Simulation summary

Q: What does r²SCAN+D3 give for YVO4 [I41/amd] (remark: the highest polar mode's)?
A: The transverse optical phonon frequency at the Γ point is 828 cm⁻¹.